{"formula": "MgAu2GeTe4", "sg": "I-42m", "xc": "r2SCAN meta-GGA", "conventional cell volume [Å³]": 502.1, "number of formula units Z": 2}
{"formula": "YPdCu", "sg": "Pmma", "xc": "r2SCAN meta-GGA", "cell volume (6 atoms) [Å³]": 115.6}
{"formula": "CoPtAl2", "sg": "P4/mmm", "xc": "SevenNet-0 (machine-learned potential)", "unit-cell volume [Å³]": 52.49, "number of formula units Z": 1}
{"formula": "Mg3HgO4", "sg": "No. 44", "xc": "optPBE-vdW", "unit cell volume [Å³]": 208.0, "number of formula units Z": 2}